KSrVO4 (space group Pnma) was studied in DFT (r2SCAN), where its energy of formation equals -2.9 eV/atom. TiTaN3 (space group No. 63) was studied in DFT (r2SCAN), where its energy of formation equals -1.4 eV/atom. Within PET-OMAD-S (machine-learned potential), HfZrTiN3 (space group I4mm) is found to have an energy of formation of -1.9 eV/atom. Ti2Mo2AlC3 (space group No. 194) was studied in DFT (r2SCAN), where its energy of formation equals -0.7 eV/atom. BaSiGe (space group No. 109) was studied in DFT (r2SCAN) (remark: doubtful: it includes the strain energy of another functional's geometry), where its energy of formation equals -0.4 eV/atom. Within HSEsol, Li3TlI4 (space group No. 121) is found to have an energy of formation of -1.1 eV/atom. TiTaNb2 (space group P4mm) was studied in AM05, where its energy of formation equals 0.0 eV/atom. Na2NiRhGe2 (space group No. 115) was studied in DFT (PBEsol), where its energy of formation equals -0.3 eV/atom. Within DFT (r2SCAN), VMoO5 (space group No. 9) is found to have an energy of formation of -2.3 eV/atom. Within DFT (r2SCAN), LuAg2ScO4 (space group No. 10) is found to have an energy of formation of -2.5 eV/atom. SrAlNbO5 (space group No. 15) was studied in DFT (r2SCAN), where its energy of formation equals -3.2 eV/atom. Within DFT (r2SCAN), ThPt2Ge2 (space group No. 139) is found to have an energy of formation of -0.9 eV/atom. Within DFT (r2SCAN), Ga12O17 (space group No. 194) is found to have an energy of formation of -2.0 eV/atom. Within r2SCAN+rVV10, matlockite-type BaHCl is found to have an energy of formation of -1.9 eV/atom. Within DFT (r2SCAN), LiInP2O7 (space group No. 4) is found to have an energy of formation of -2.4 eV/atom. GaAl5P4Sb2 (space group No. 8) was studied in rSCAN (remark: doubtful: it includes the strain energy of another functional's geometry), where its energy of formation equals -0.5 eV/atom.